DFT (r2SCAN) run on D03-ordered Fe3Co finished: mean atomic volume = 11.4 A^3/atom
DFT (PBEsol) run on SnTiSiGeO7 in P1 finished: mean atomic volume = 12.2 A^3/atom